First-principles data

r²SCAN gives ZnAl2B28 (space group P1) a hull distance of 0.0 meV/atom, an E_coh of 5.91 eV per atom and a density ρ of 2.89 g/cm3.
r2SCAN+rVV10 gives C2H14N2Nd2O16S4 (space group P2_1/c) (remark: 4f levels left out) a hull distance of 68 meV/atom and a density ρ of 3.02 g/cm3.